Calculated properties

CaCu5-type SrCu5 | DFT-r2SCAN | shortest Cu–Cu distance 2.49 Å | distance between the nearest strontium and copper atoms 3.02 Å
HgInIBr4 (C2/m) | r²SCAN+rVV10 | distance between the nearest indium and bromine atoms 2.45 Å | distance between the nearest mercury and iodine atoms 2.69 Å
LaIr4In2Ge4 (I-42m) | DFT-r2SCAN | distance between the nearest iridium and germanium atoms 2.38 Å | distance between the nearest iridium and indium atoms 2.74 Å | distance between the nearest lanthanum and germanium atoms 3.21 Å
Ba3Pd3Sn (Cmcm) | DFT-r2SCAN | distance between the nearest palladium and tin atoms 2.77 Å | shortest Pd–Pd distance 2.83 Å | distance between the nearest barium and palladium atoms 3.20 Å
K3Ce3InSe8 (R-3m) | r²SCAN+rVV10 | distance between the nearest indium and selenium atoms 2.83 Å | distance between the nearest cerium and selenium atoms 2.93 Å | distance between the nearest potassium and selenium atoms 3.29 Å
CaHf2Ir2 (I4/mmm) | DFT-r2SCAN | shortest Ir–Ir distance 2.59 Å | distance between the nearest hafnium and iridium atoms 2.67 Å | distance between the nearest calcium and iridium atoms 3.40 Å
Y2CuAl3 (P3m1) | DFT-r2SCAN | distance between the nearest copper and aluminum atoms 2.59 Å | shortest Al–Al distance 2.61 Å | distance between the nearest yttrium and copper atoms 2.94 Å | distance between the nearest yttrium and aluminum atoms 3.03 Å
Rb2HfAs2S6 (P-3) | r²SCAN+rVV10 | distance between the nearest arsenic and sulfur atoms 2.27 Å | distance between the nearest hafnium and sulfur atoms 2.55 Å | distance between the nearest rubidium and sulfur atoms 3.31 Å
Nb6RhAl (Pm-3) | DFT-r2SCAN | shortest Nb–Nb distance 2.55 Å | distance between the nearest niobium and rhodium atoms 2.88 Å | distance between the nearest niobium and aluminum atoms 2.89 Å
Gd3Y13O24 (C2) | DFT-r2SCAN | distance between the nearest yttrium and oxygen atoms 2.25 Å | distance between the nearest gadolinium and oxygen atoms 2.28 Å
EuPtAs (I4_1md) | DFT-r2SCAN | distance between the nearest platinum and arsenic atoms 2.46 Å | distance between the nearest europium and arsenic atoms 3.22 Å
Mg4Au2Zn (R-3m) | DFT-r2SCAN | distance between the nearest magnesium and gold atoms 2.74 Å | distance between the nearest magnesium and zinc atoms 2.83 Å
As2Te2S (P-1) | r²SCAN+rVV10 | distance between the nearest arsenic and sulfur atoms 2.25 Å | distance between the nearest arsenic and tellurium atoms 2.63 Å
Rb2CrU3O12 (R-3m) | r²SCAN+U | distance between the nearest chromium and oxygen atoms 1.90 Å | distance between the nearest uranium and oxygen atoms 1.98 Å | distance between the nearest rubidium and oxygen atoms 3.30 Å
C16H8Br4I3S12 (P-1) | r²SCAN+rVV10 | distance between the nearest carbon and hydrogen atoms 1.09 Å | shortest C–C distance 1.34 Å | distance between the nearest carbon and sulfur atoms 1.73 Å | distance between the nearest carbon and bromine atoms 1.86 Å | shortest I–I distance 2.92 Å
Y2MgGa9 (P4/mmm) | DFT-r2SCAN | shortest Ga–Ga distance 2.87 Å | distance between the nearest magnesium and gallium atoms 2.87 Å | distance between the nearest yttrium and gallium atoms 2.99 Å
BaPd2Ga2 (I4/mmm) | DFT-r2SCAN | distance between the nearest palladium and gallium atoms 2.56 Å | distance between the nearest barium and palladium atoms 3.46 Å
BaBi2O6 (Fddd) | DFT-r2SCAN | distance between the nearest bismuth and oxygen atoms 2.11 Å | distance between the nearest barium and oxygen atoms 2.64 Å
C18H16Ge (C2/c) | r²SCAN+rVV10 | distance between the nearest carbon and hydrogen atoms 1.08 Å | shortest C–C distance 1.22 Å | distance between the nearest germanium and carbon atoms 1.90 Å
Cs8AmO6 (R-3) | r²SCAN+rVV10 | distance between the nearest americium and oxygen atoms 2.29 Å | distance between the nearest cesium and oxygen atoms 2.64 Å
Ta3ReRu (P4/mmm) | DFT-r2SCAN | distance between the nearest tantalum and rhenium atoms 2.73 Å | distance between the nearest tantalum and ruthenium atoms 2.74 Å | shortest Ta–Ta distance 2.84 Å
Na4Sn4(C2O4)3F6 (P-1) | DFT-r2SCAN | distance between the nearest carbon and oxygen atoms 1.23 Å | distance between the nearest tin and fluorine atoms 2.06 Å | distance between the nearest sodium and fluorine atoms 2.21 Å
AuNpI6 (C2/m) | r²SCAN+rVV10 | distance between the nearest gold and iodine atoms 2.80 Å | distance between the nearest neptunium and iodine atoms 2.92 Å
Mg3Nb2O8 (C2/m) | DFT-r2SCAN | distance between the nearest niobium and oxygen atoms 1.84 Å | distance between the nearest magnesium and oxygen atoms 2.07 Å